Simulation summary

## YbNa2P2O7 in P-1, No. 2
r²SCAN results
conventional cell volume (24 atoms): 319.2 Å³

## Ni5Rh4Ru2 in P-1, No. 2
GGA-PBEsol results
unit-cell volume (Z = 1): 133.6 Å³

## CaCsHF2 in P4/mmm, No. 123
vdW-DF-cx results
conventional cell volume (Z = 1): 92.39 Å³
volume per atom: 18.48 Å³

## Ga2Ni4ZrLa in P-6m2, No. 187
AM05 results
unit cell volume: 126.1 Å³
number of atoms in the cell: 8

## Ga2Na6As3P in Cm, No. 8
LDA results
remark: doubtful: it relaxed to a cell whose proportions differ from the given one's by over 8%
cell volume: 532.1 Å³
number of formula units Z: 2

## Zn4Be2S5Se in P3m1, No. 156
GGA-PBEsol results
volume of the conventional unit cell: 216.3 Å³
number of formula units Z: 1
volume per atom: 18.03 Å³

## Sn2Pb3Se5 in Immm, No. 71
r²SCAN results
unit-cell volume (Z = 2): 572.5 Å³

## RhVO4 in P43
r²SCAN results
volume of the conventional unit cell: 247.2 Å³
number of atoms in the cell: 24

## ReW2S6 in Cm, No. 8
PBE+D3(BJ) results
conventional cell volume (18 atoms): 307.6 Å³

## sulvanite copper niobium selenide
GGA-PBE results
unit cell volume: 187.3 Å³
number of formula units Z: 1

## Lu5Se4S in I4/mmm, No. 139
GGA-PBEsol results
conventional cell volume: 418.4 Å³
number of formula units Z: 2
volume per atom: 20.92 Å³

## MoS3 in Ama2
r²SCAN+rVV10 results
volume of the conventional unit cell (Z = 4): 445.6 Å³

## cadmium oxide in P6_3/mmc, No. 194
HSE06 results
unit cell volume (Z = 2): 61.32 Å³

## MgHg3S3Te in Pmn21
HSE06 results
conventional cell volume: 436.8 Å³
number of atoms in the cell: 16

## Y2Ir2Co in Immm
TPSS results
unit cell volume (Z = 2): 193.1 Å³

## NiSi2 in Fm-3m
r²SCAN+rVV10 results
unit cell volume: 155.3 Å³
number of atoms in the cell: 12